First-principles data

With LDA, we obtain for Sc4CSe3 [I4/mmm] a unit cell volume of 281.4 Å³, a number of atoms in the cell of 16 and a volume per atom of 17.58 Å³.
With HSE06, we obtain for cubic TaAs (tantalum arsenide) [Fm-3m, #225] a unit-cell volume of 141.9 Å³ and a number of formula units Z of 4.
With SevenNet-0 (machine-learned potential), we obtain for monoclinic Al4BN2As3 [Cm, #8] a cell volume of 308.0 Å³ and a number of atoms in the cell of 20.
With r2SCAN+rVV10, we obtain for tetragonal Sr2CuO4 [I4/mmm, #139] a unit cell volume of 179.3 Å³ and a number of formula units Z of 2.
With r2SCAN+U, we obtain for hexagonal Cr2O3 (chromium(III) oxide) [P6322, #182] a volume of the unit cell of 96.40 Å³ and a number of atoms in the cell of 10.
Calculations on orthorhombic Hf2ZnC [Cmcm, #63] with r2SCAN yield a unit cell volume of 250.1 Å³ and a number of atoms in the cell of 16.
With r2SCAN, we obtain for tetragonal Li2MgZnP2 [I-42d, #122] a unit cell volume (24 atoms) of 400.6 Å³ and a volume per atom of 16.69 Å³.
With PBEsol, we obtain for chalcopyrite silver indium selenide [I-42d, #122] a cell volume V (16 atoms) of 435.7 Å³.
With r2SCAN+rVV10, we obtain for Sr2MgBi2 [Cmc21] a volume of the conventional unit cell of 705.2 Å³ and a number of formula units Z of 4.
With HSE06, we obtain for SrCaTi2O6 [Pmn21] a volume of the conventional unit cell (20 atoms) of 230.0 Å³.
Calculations on hexagonal molybdenum phosphide with WC yield a unit-cell volume (2 atoms) of 28.46 Å³.
Calculations on LaZrSn [P4/nmm] with PBE yield a unit cell volume of 175.1 Å³ and a number of formula units Z of 2.